| Crystal | Space group | Case | Functional | Result |
|---|---|---|---|---|
| La₂Cu₃Zn₂ | C2/m, monoclinic | - | r²SCAN | unscreened plasma energy of free electrons 3.37 eV; least unscreened plasma energy over polarisations 2.77 eV; lowest plasmon 11.83 eV; plasmonic quality −ε1/ε2 at 633 nm 0.57; sunlight absorbed by an opaque piece 35 %; daylight through a 10 nm film 31 % |
| AlSiCN | P3m1, trigonal | (0001) biaxial strain, ε = +2.4% | LDA | static permittivity 10.3 |
| Zr₂ON₂ | P1, triclinic | - | r²SCAN | bulk over shear modulus 2.13; longitudinal sound speed 7.73 km/s; transverse sound speed 4.16 km/s; mean sound speed 4.64 km/s; Debye temperature 587 K; minimum lattice thermal conductivity 1.6 W/(m K) |
| La₃Rh₂Ga₃ | P6̄2m, hexagonal | - | r²SCAN | field gradient Vzz (La) 9.33 ×10²¹ V/m²; field gradient's asymmetry (La) 0.38; quadrupole coupling size (La) 46.5 MHz; highest NQR line (La) 9.81 MHz; field gradient Vzz (Rh) 11.9 ×10²¹ V/m²; field gradient's asymmetry (Rh) 0.00 |
| MgTiIrGa | F-43m | - | HSE06 | calculated band gap 1.65 eV |
| Pt₅AuSi | P4/mmm, tetragonal | - | r²SCAN | states at the Fermi level 0.66 per eV per atom |
| La2Au3GaAl4 | C222 | Lu substituting for La, 1 in 6 | r²SCAN | substitution energy 0.91 eV |
| MgTiPt₂Bi₂ | I4̄2d, tetragonal | - | r²SCAN | states at Fermi level with spin-orbit coupling 0.04 per eV per atom |